Simulation summary

1. InO [I4/mmm], C on O's site: DD-RSH-CAM transition level ε(2−/−) measured from the VBM 2.33 eV, transition level ε(2−/−) measured down from the CBM 0.01 eV
2. loellingite FeAs2(010)/orthorhombic MgTe2O5(110) interface: r2SCAN+rVV10 work of separation 0.812 J m⁻², shortest interatomic distance across the interface 1.80 Å, dipole-induced potential shift at the interface -0.631 eV
3. Mg2CdTe3 [Cc]: DD-RSH-CAM with spin-orbit coupling calculated excess of the smallest direct bandgap over the fundamental bandgap at the DD-RSH-CAM level 0.00 eV
4. (10-10) SmCuSi surface [P63/mmc], half a layer of Sm termination above CuSi: DFT-r2SCAN surface energy γ 1.78 J m⁻²